Computed values

1. GdCeCs₂S₄ in P-3m1, No. 164: r²SCAN+rVV10 unit cell volume (8 atoms) 242.4 Å³
2. MnP-type PdSi: r2SCAN unit cell volume (Z = 4) 118.1 Å³
3. PdBaSb₂ in Cmcm, No. 63: r2SCAN unit cell volume (Z = 4) 455.6 Å³
4. In₂BP₂As in Cm, No. 8: r2SCAN unit cell volume 252.4 Å³, number of atoms in the cell 12, volume per atom 21.03 Å³
5. Sc6AlGaO in P42/mmc: SevenNet-0 (machine-learned potential) unit cell volume (Z = 2) 333.2 Å³
6. AlAg₂ in Cmmm, No. 65: PBEsol unit cell volume 193.3 Å³, number of atoms in the cell 12
7. Ni₂BaP₂O₈ in R-3, No. 148: PBEsol unit cell volume (hexagonal axes) 457.5 Å³, number of atoms in the cell 39
8. Mg₂KBO₃Cl₂ in R32, No. 155: PBEsol unit cell volume (hexagonal axes, Z = 3) 574.0 Å³, volume per atom 21.26 Å³
9. LaPdSn2 in Cmcm: r2SCAN unit cell volume (Z = 4) 406.2 Å³, volume per atom 25.38 Å³
10. As₃Te₄ in R-3m, No. 166: r²SCAN+rVV10 unit cell volume (hexagonal axes) 562.8 Å³, number of formula units Z 3
11. ScCl₃ in C2/m, No. 12: r²SCAN+rVV10 unit cell volume 411.7 Å³, number of atoms in the cell 16
12. γ-CuTi-type AgTi: r2SCAN unit cell volume (Z = 2) 68.52 Å³, volume per atom 17.13 Å³
13. Au₃AgPt₂ in Amm2, No. 38: r2SCAN unit cell volume (24 atoms) 401.0 Å³, volume per atom 16.71 Å³
14. BeLi₂SiO₄ in C222₁, No. 20: SevenNet-0 (machine-learned potential) unit cell volume 298.7 Å³, number of atoms in the cell 32, volume per atom 9.335 Å³
15. 4H diamond (C) in P6₃/mmc, No. 194: MACE-MPA-0 (machine-learned potential) unit cell volume 46.12 Å³, number of atoms in the cell 8
16. beta-AlF₃: r2SCAN unit cell volume 585.6 Å³, number of formula units Z 12
17. CuTaTe3 in Pnma: r²SCAN+D4 unit cell volume (20 atoms) 528.8 Å³, volume per atom 26.44 Å³
18. Cu₂LaBa₂TlO₇ in Pmm2, No. 25: r2SCAN unit cell volume (13 atoms) 194.3 Å³
19. CaBa₂O₃ in P-3m1, No. 164: r2SCAN unit cell volume (6 atoms) 111.7 Å³
20. Ti₈CN₃ in C222, No. 21: GFN1-xTB (tight binding) unit cell volume (Z = 2) 297.1 Å³
21. Cd3STe2 in Cmc21: Stillinger-Weber (force field) unit cell volume (Z = 4) 734.7 Å³
22. Zn₆Rh₃Ta₂Hf in Cmm2, No. 35: PBEsol unit cell volume 356.0 Å³, number of atoms in the cell 24
23. SrO in P63/mmc: PET-MAD-S 1.6 (machine-learned potential) unit cell volume 67.70 Å³, number of formula units Z 2
24. CsCl-type InPd: MACE-MPA-0 (machine-learned potential) unit cell volume (2 atoms) 35.67 Å³